MgPd<sub>4</sub>Au<sub>3</sub> (space group I4/mmm) by DFT-r2SCAN => PDOS(E<sub>F</sub>) of palladium 4d orbitals per eV per atom of Pd 0.41, PDOS(E<sub>F</sub>) of gold 5d orbitals per eV per atom of Au 0.092
ZrAsSe (space group Immm) by DFT-r2SCAN => PDOS(E<sub>F</sub>) of zirconium 4d orbitals per eV per atom of Zr 0.21, PDOS(E<sub>F</sub>) of arsenic 4s orbitals per eV per atom of As 0.003, PDOS(E<sub>F</sub>) of arsenic 4p orbitals per eV per atom of As 0.12, PDOS(E<sub>F</sub>) of selenium 4p orbitals per eV per atom of Se 0.053
Sc<sub>3</sub>MgAg<sub>2</sub> (space group P4/mmm) by DFT-r2SCAN => PDOS(E<sub>F</sub>) of scandium 3d orbitals per eV per atom of Sc 1.13, PDOS(E<sub>F</sub>) of silver 4d orbitals per eV per atom of Ag 0.072
Ni<sub>4</sub>GaP (space group Pmc2<sub>1</sub>) by DFT-r2SCAN => PDOS(E<sub>F</sub>) of nickel 3d orbitals per eV per atom of Ni 0.28, PDOS(E<sub>F</sub>) of gallium 4s orbitals per eV per atom of Ga 0.047, PDOS(E<sub>F</sub>) of gallium 4p orbitals per eV per atom of Ga 0.17, PDOS(E<sub>F</sub>) of phosphorus 3p orbitals per eV per atom of P 0.25